PBEsol predicts that rhombohedral YNi4InAl2 (R-3m) has a cell volume V (hexagonal axes, 24 atoms) of 366.6 Å³. PET-OMat-S (machine-learned potential) gives tetragonal VPd (P4/nmm) a volume of the conventional unit cell (Z = 2) of 57.54 Å³ and a volume per atom of 14.38 Å³. LAK gives orthorhombic Ta10Ge3Si3 (Fmm2) a volume of the unit cell of 1065 Å³ and a number of formula units Z of 4. r2SCAN gives rhombohedral Li3Cr3S4I4 (R3m) a conventional cell volume (hexagonal axes) of 1005 Å³ and a number of atoms in the cell of 42.